Computed values

PBE0 run on orthorhombic perovskite neodymium gallate (remark: 4f levels left out) finished: Eg (PBE0) = 6.34 eV; vs lab value: band gap = 3.8 eV (single crystal)